Ni2PtAl3 (Cmmm) by DFT (PBEsol) => unit cell volume (Z = 2) 151.9 Å³